## Y6Ir2Ga [Immm]
r2SCAN results
orbital-resolved DOS at E$_{F}$ for Y 4d (eV⁻¹ per Y atom): 0.72
orbital-resolved DOS at E$_{F}$ for Ir 5d (eV⁻¹ per Ir atom): 0.16
orbital-resolved DOS at E$_{F}$ for Ga 4s (eV⁻¹ per Ga atom): 0.025
orbital-resolved DOS at E$_{F}$ for Ga 4p (eV⁻¹ per Ga atom): 0.32

## Rb$_{5}$Pu$_{2}$F$_{12}$ [No. 12]
r²SCAN+U results
orbital-resolved DOS at E$_{F}$ for Pu 6d (eV⁻¹ per Pu atom): 0.010
orbital-resolved DOS at E$_{F}$ for Pu 5f (eV⁻¹ per Pu atom): 4.48
orbital-resolved DOS at E$_{F}$ for F 2p (eV⁻¹ per F atom): 0.036

## Y3Ag2In4 [C2/m]
r2SCAN results
orbital-resolved DOS at E$_{F}$ for Y 4d (eV⁻¹ per Y atom): 0.95
orbital-resolved DOS at E$_{F}$ for Ag 4d (eV⁻¹ per Ag atom): 0.064
orbital-resolved DOS at E$_{F}$ for In 5s (eV⁻¹ per In atom): 0.022
orbital-resolved DOS at E$_{F}$ for In 5p (eV⁻¹ per In atom): 0.26

## La$_{2}$PdGa$_{7}$ [No. 115]
r2SCAN results
orbital-resolved DOS at E$_{F}$ for La 5d (eV⁻¹ per La atom): 0.56
orbital-resolved DOS at E$_{F}$ for La 4f (eV⁻¹ per La atom): 0.12
orbital-resolved DOS at E$_{F}$ for Pd 4d (eV⁻¹ per Pd atom): 0.24
orbital-resolved DOS at E$_{F}$ for Ga 4s (eV⁻¹ per Ga atom): 0.050
orbital-resolved DOS at E$_{F}$ for Ga 4p (eV⁻¹ per Ga atom): 0.22

## CuSbAsTe [No. 166]
r²SCAN+rVV10 results
orbital-resolved DOS at E$_{F}$ for Cu 3d (eV⁻¹ per Cu atom): 0.29
orbital-resolved DOS at E$_{F}$ for Sb 5s (eV⁻¹ per Sb atom): 0.046
orbital-resolved DOS at E$_{F}$ for Sb 5p (eV⁻¹ per Sb atom): 0.085
orbital-resolved DOS at E$_{F}$ for As 4s (eV⁻¹ per As atom): 0.011
orbital-resolved DOS at E$_{F}$ for As 4p (eV⁻¹ per As atom): 0.15
orbital-resolved DOS at E$_{F}$ for Te 5s (eV⁻¹ per Te atom): 0.006

## Dy$_{6}$FeSb$_{2}$ [No. 189]
r²SCAN+rVV10 results
orbital-resolved DOS at E$_{F}$ for Dy 5d (eV⁻¹ per Dy atom): 0.91
orbital-resolved DOS at E$_{F}$ for Fe 3d (eV⁻¹ per Fe atom): 0.47
orbital-resolved DOS at E$_{F}$ for Sb 5s (eV⁻¹ per Sb atom): 0.011
orbital-resolved DOS at E$_{F}$ for Sb 5p (eV⁻¹ per Sb atom): 0.13

## Cu$_{2}$TeBr [No. 99]
r²SCAN+rVV10 results
orbital-resolved DOS at E$_{F}$ for Cu 3d (eV⁻¹ per Cu atom): 0.16
orbital-resolved DOS at E$_{F}$ for Te 5s (eV⁻¹ per Te atom): 0.012
orbital-resolved DOS at E$_{F}$ for Te 5p (eV⁻¹ per Te atom): 0.66
orbital-resolved DOS at E$_{F}$ for Br 4p (eV⁻¹ per Br atom): 0.074

## PbLaPaO$_{2}$ [No. 107]
r2SCAN results
orbital-resolved DOS at E$_{F}$ for Pb 6s (eV⁻¹ per Pb atom): 0.027
orbital-resolved DOS at E$_{F}$ for Pb 6p (eV⁻¹ per Pb atom): 0.43
orbital-resolved DOS at E$_{F}$ for La 5d (eV⁻¹ per La atom): 0.23
orbital-resolved DOS at E$_{F}$ for La 4f (eV⁻¹ per La atom): 0.086
orbital-resolved DOS at E$_{F}$ for Pa 6d (eV⁻¹ per Pa atom): 0.29
orbital-resolved DOS at E$_{F}$ for Pa 5f (eV⁻¹ per Pa atom): 2.41

## TaIrPd2 [Amm2]
r2SCAN results
orbital-resolved DOS at E$_{F}$ for Ta 5d (eV⁻¹ per Ta atom): 0.40
orbital-resolved DOS at E$_{F}$ for Pd 4d (eV⁻¹ per Pd atom): 0.18
orbital-resolved DOS at E$_{F}$ for Ir 5d (eV⁻¹ per Ir atom): 0.31

## WGa$_{12}$Al$_{6}$ [No. 148]
r2SCAN results
orbital-resolved DOS at E$_{F}$ for W 5d (eV⁻¹ per W atom): 0.60
orbital-resolved DOS at E$_{F}$ for Ga 4s (eV⁻¹ per Ga atom): 0.077
orbital-resolved DOS at E$_{F}$ for Ga 4p (eV⁻¹ per Ga atom): 0.26
orbital-resolved DOS at E$_{F}$ for Al 3p (eV⁻¹ per Al atom): 0.17

## LaY$_{3}$Ag$_{4}$ [No. 123]
r2SCAN results
orbital-resolved DOS at E$_{F}$ for La 5d (eV⁻¹ per La atom): 0.91
orbital-resolved DOS at E$_{F}$ for La 4f (eV⁻¹ per La atom): 0.13
orbital-resolved DOS at E$_{F}$ for Y 4d (eV⁻¹ per Y atom): 0.85
orbital-resolved DOS at E$_{F}$ for Ag 4d (eV⁻¹ per Ag atom): 0.058

## Sc$_{2}$CoSn$_{2}$ [No. 12]
r2SCAN results
orbital-resolved DOS at E$_{F}$ for Sc 3d (eV⁻¹ per Sc atom): 0.52
orbital-resolved DOS at E$_{F}$ for Co 3d (eV⁻¹ per Co atom): 0.59
orbital-resolved DOS at E$_{F}$ for Sn 5s (eV⁻¹ per Sn atom): 0.012
orbital-resolved DOS at E$_{F}$ for Sn 5p (eV⁻¹ per Sn atom): 0.18

## Ca2Ag4Zn3In [P-4m2]
r2SCAN results
orbital-resolved DOS at E$_{F}$ for Ca 3d (eV⁻¹ per Ca atom): 0.59
orbital-resolved DOS at E$_{F}$ for Ag 4d (eV⁻¹ per Ag atom): 0.042
orbital-resolved DOS at E$_{F}$ for Zn 3d (eV⁻¹ per Zn atom): 0.006
orbital-resolved DOS at E$_{F}$ for In 5s (eV⁻¹ per In atom): 0.069
orbital-resolved DOS at E$_{F}$ for In 5p (eV⁻¹ per In atom): 0.67

## Sr$_{5}$In$_{5}$Sn [No. 187]
r2SCAN results
orbital-resolved DOS at E$_{F}$ for Sr 4d (eV⁻¹ per Sr atom): 0.36
orbital-resolved DOS at E$_{F}$ for In 5s (eV⁻¹ per In atom): 0.030
orbital-resolved DOS at E$_{F}$ for In 5p (eV⁻¹ per In atom): 0.38
orbital-resolved DOS at E$_{F}$ for Sn 5s (eV⁻¹ per Sn atom): 0.018
orbital-resolved DOS at E$_{F}$ for Sn 5p (eV⁻¹ per Sn atom): 0.59

## Zr$_{2}$Ta$_{3}$Mo [No. 166]
r2SCAN results
orbital-resolved DOS at E$_{F}$ for Zr 4d (eV⁻¹ per Zr atom): 1.15
orbital-resolved DOS at E$_{F}$ for Ta 5d (eV⁻¹ per Ta atom): 1.18
orbital-resolved DOS at E$_{F}$ for Mo 4d (eV⁻¹ per Mo atom): 0.41

## Ca$_{3}$Rh$_{2}$Ga$_{9}$ [No. 71]
r2SCAN results
orbital-resolved DOS at E$_{F}$ for Ca 3d (eV⁻¹ per Ca atom): 0.34
orbital-resolved DOS at E$_{F}$ for Rh 4d (eV⁻¹ per Rh atom): 0.75
orbital-resolved DOS at E$_{F}$ for Ga 4s (eV⁻¹ per Ga atom): 0.029
orbital-resolved DOS at E$_{F}$ for Ga 4p (eV⁻¹ per Ga atom): 0.36

## CrSnTe$_{3}$ [No. 11]
r²SCAN+rVV10 results
orbital-resolved DOS at E$_{F}$ for Cr 3d (eV⁻¹ per Cr atom): 0.23
orbital-resolved DOS at E$_{F}$ for Sn 5s (eV⁻¹ per Sn atom): 0.22
orbital-resolved DOS at E$_{F}$ for Sn 5p (eV⁻¹ per Sn atom): 0.17
orbital-resolved DOS at E$_{F}$ for Te 5s (eV⁻¹ per Te atom): 0.009
orbital-resolved DOS at E$_{F}$ for Te 5p (eV⁻¹ per Te atom): 0.37

## Ca2YNi6Zn9 [P6/mmm]
r2SCAN results
orbital-resolved DOS at E$_{F}$ for Ca 3d (eV⁻¹ per Ca atom): 0.43
orbital-resolved DOS at E$_{F}$ for Y 4d (eV⁻¹ per Y atom): 0.58
orbital-resolved DOS at E$_{F}$ for Ni 3d (eV⁻¹ per Ni atom): 0.59
orbital-resolved DOS at E$_{F}$ for Zn 3d (eV⁻¹ per Zn atom): 0.013

## Sn$_{4}$SbTe$_{2}$S [No. 10]
r²SCAN+rVV10 results
orbital-resolved DOS at E$_{F}$ for Sn 5s (eV⁻¹ per Sn atom): 0.17
orbital-resolved DOS at E$_{F}$ for Sn 5p (eV⁻¹ per Sn atom): 0.19
orbital-resolved DOS at E$_{F}$ for Sb 5s (eV⁻¹ per Sb atom): 0.028
orbital-resolved DOS at E$_{F}$ for Sb 5p (eV⁻¹ per Sb atom): 0.59
orbital-resolved DOS at E$_{F}$ for Te 5s (eV⁻¹ per Te atom): 0.021
orbital-resolved DOS at E$_{F}$ for Te 5p (eV⁻¹ per Te atom): 0.35

## SrNi$_{6}$Ge$_{4}$ [No. 187]
r2SCAN results
orbital-resolved DOS at E$_{F}$ for Sr 4d (eV⁻¹ per Sr atom): 0.42
orbital-resolved DOS at E$_{F}$ for Ni 3d (eV⁻¹ per Ni atom): 0.53
orbital-resolved DOS at E$_{F}$ for Ge 4s (eV⁻¹ per Ge atom): 0.032
orbital-resolved DOS at E$_{F}$ for Ge 4p (eV⁻¹ per Ge atom): 0.32

## Co2Ga9 [P21/c]
r2SCAN results
orbital-resolved DOS at E$_{F}$ for Co 3d (eV⁻¹ per Co atom): 0.41
orbital-resolved DOS at E$_{F}$ for Ga 4s (eV⁻¹ per Ga atom): 0.044
orbital-resolved DOS at E$_{F}$ for Ga 4p (eV⁻¹ per Ga atom): 0.14

## LaMo$_{6}$Te$_{8}$ [No. 148]
r²SCAN+rVV10 results
orbital-resolved DOS at E$_{F}$ for La 5d (eV⁻¹ per La atom): 0.30
orbital-resolved DOS at E$_{F}$ for La 4f (eV⁻¹ per La atom): 0.13
orbital-resolved DOS at E$_{F}$ for Mo 4d (eV⁻¹ per Mo atom): 0.86
orbital-resolved DOS at E$_{F}$ for Te 5s (eV⁻¹ per Te atom): 0.014
orbital-resolved DOS at E$_{F}$ for Te 5p (eV⁻¹ per Te atom): 0.43

## ZrGeTe [No. 129]
r2SCAN results
orbital-resolved DOS at E$_{F}$ for Zr 4d (eV⁻¹ per Zr atom): 0.39
orbital-resolved DOS at E$_{F}$ for Ge 4s (eV⁻¹ per Ge atom): 0.021
orbital-resolved DOS at E$_{F}$ for Ge 4p (eV⁻¹ per Ge atom): 0.13
orbital-resolved DOS at E$_{F}$ for Te 5s (eV⁻¹ per Te atom): 0.006
orbital-resolved DOS at E$_{F}$ for Te 5p (eV⁻¹ per Te atom): 0.088

## Sc6CoIn2 [P-62m]
r2SCAN results
orbital-resolved DOS at E$_{F}$ for Sc 3d (eV⁻¹ per Sc atom): 0.63
orbital-resolved DOS at E$_{F}$ for Co 3d (eV⁻¹ per Co atom): 0.16
orbital-resolved DOS at E$_{F}$ for In 5s (eV⁻¹ per In atom): 0.016
orbital-resolved DOS at E$_{F}$ for In 5p (eV⁻¹ per In atom): 0.22